First-principles data

Sn2TeI2 (space group R-3m) was studied in HSE06+D3, where its volume of the conventional unit cell (hexagonal axes) equals 531.9 Å³ and its number of formula units Z equals 3.
Within r²SCAN, Sc4SbTe3 (space group Pmm2, #25) is found to have a volume of the conventional unit cell of 206.8 Å³, a number of formula units Z of 1 and a volume per atom of 25.85 Å³.
Within RPBE, ordered AlP0.75As0.25 (space group Cm, #8) is found to have a volume of the conventional unit cell of 352.9 Å³ and a number of atoms in the cell of 16.
LuCoGa5 (space group P4/mmm, #123) was studied in GGA-PBEsol, where its volume of the conventional unit cell (7 atoms) equals 112.8 Å³ and its volume per atom equals 16.12 Å³.